Co₄Rh₅Be₃ (P4/mmm, No. 123) was studied in r2SCAN, where its G equals 101 GPa and its Young's modulus (Y) equals 263 GPa. Na2In2S3Te (C2) was studied in PBEsol, where its crystal density equals 3.653 g cm⁻³, its average nearest-neighbour interatomic distance equals 2.573 Å, its a-axis lattice constant equals 12.00 Å, its cell parameter along the b axis equals 6.557 Å, its c-axis length equals 6.769 Å and its angle between the a and c axes of the conventional cell equals 121.5 deg. Within LDA, ZrTi₂C₂ (R-3m, No. 166) is found to have a G of 70 GPa and a Young's modulus (Y) of 182 GPa. Within r2SCAN+rVV10, the Im-3m Fe(110)/P6₃/mmc MoSe₂(0001) interface is found to have a minimum interfacial distance of 2.37 Å and an interfacial dipole of 0.32 eV.